Calculated properties

AgPRu (space group P4/nmm)
functional: DFT-r2SCAN
plasma energy ħω_p: 3.30 eV
Fermi-surface rms average of v$_F$: 6.16 ×10⁵ m/s
resistivity–mean free path product (ρλ): 29.7 ×10⁻¹⁶ Ω m²
minimum plasma frequency: 2.50 eV
plasma frequency along the direction where it is highest: 3.64 eV
ρλ along the most favorable axis: 24.6 ×10⁻¹⁶ Ω m²